Computed values

When ordered Sr0.2Ca0.8O (31-2) in C2/m, no. 12 is calculated with r2SCAN meta-GGA, the surface ionization energy is 4.08 eV. When BaPdTe (0001) in P63/mmc, no. 194 (terminated by a half-occupied layer of Ba over PdTe, from the bulk band edges) is calculated with HSE06 hybrid DFT (remark: The ionisation energy lies outside the usual range, so it may be wrong), the surface ionization energy is 1.26 eV. When zinc-blende BePo (110) is calculated with r2SCAN+rVV10, the surface ionization energy is 4.90 eV. We ran r2SCAN meta-GGA on Zn4P6N12S (100) in I-43m, no. 217 (terminated by a half-occupied layer of P over 2 Zn, from the bulk band edges) and found that its surface ionization energy is 6.72 eV. We ran HSE06 hybrid DFT on MgAl2Te4 (001) in I-4, no. 82 (terminated by a half-occupied layer of Al over 2 Te, from the bulk band edges) and found that its surface ionization energy is 6.97 eV. When the (010) surface of BaAg2SnSe4 in I222 (ending in 2 Se over BaAg2Sn, from the bulk band edges) is calculated with HSE06 hybrid DFT, the surface ionization energy is 5.06 eV. We ran HSE06 hybrid DFT on Sn2OF2 (100) in C2/m, no. 12 (terminated by Sn over 2 F, from the bulk band edges) and found that its surface ionization energy is 5.25 eV. We ran HSE06 hybrid DFT on Cs2PdI2Br4 (101) in I4/mmm, no. 139 (terminated by a half-occupied layer of I over Cs, from the bulk band edges) and found that its surface ionization energy is 6.14 eV. When the (011) surface of Y2Cu(SO4)2(TeO3)2 in P-1 (ending in half a plane of O over half a plane of S2O2, O, half a plane of O and Y, from the bulk band edges) is calculated with r2SCAN meta-GGA, the surface ionization energy is 8.64 eV. We ran HSE06 hybrid DFT on stannite Cu2MnSnSe4 (110) (terminated by Cu2Se2 over MnSnSe2, from the bulk band edges) and found that its surface ionization energy is 5.79 eV. When Cs2TaCl6 (331) in Fm-3m, no. 225 (terminated by 2 Cl over CsCl, from the bulk band edges) is calculated with HSE06 hybrid DFT, the surface ionization energy is 4.94 eV. We ran r2SCAN meta-GGA on NaSrTa2O6F (100) in Imma, no. 74 and found that its surface ionization energy is 6.38 eV.